DFT results

Crystal & Symmetry & System & Functional & Result \\
\hline
lithium azide & C2/m & - & r2SCAN+SOC & r2SCAN gap with SOC 4.14 eV \\
cubic SrTiO$_3$(100) covered by cubic Rb$_3$AuO(100), fit 2 & - & - & r2SCAN+rVV10 & shortest distance across the interface 1.74 Å \\
Mn3O2F4 & P42/mnm & at 600 K & r2SCAN+U & 50% thermal conductivity accumulation frequency at 100 nm grain size 92 cm-1; 90% thermal conductivity accumulation frequency at 100 nm grain size 218 cm-1 \\
HfVSi & P4/nmm & compare: elements & LDA & DFT-LDA atomic volume 15.14 Å^3/atom; energy of formation ΔE$_f$ (DFT-LDA) -0.770 eV per atom \\
CaRh$_3$P$_2$ & C2/m & - & r²SCAN & ΔH$_f$ -1.01 eV per atom \\
CS$_{14}$ & R-3m & 0.5 GPa & HSE06+BSE & exciton binding energy (lowest direct state) 1.502 eV; E$_{opt}$ (first bright exciton) 2.960 eV \\
Cs(NH3)NH2 & Pnma & - & r²SCAN & E$_{hull}$ 0.0 meV atom⁻¹; cohesive energy E$_c$ 3.13 eV per atom; density ρ 2.91 g/cc \\
Sr$_3$MgFe$_2$O$_9$ & P-3m1 & under biaxial strain of -3% in the (0001) plane & LAK & magnetic moment 0.00 Bohr magnetons per atom \\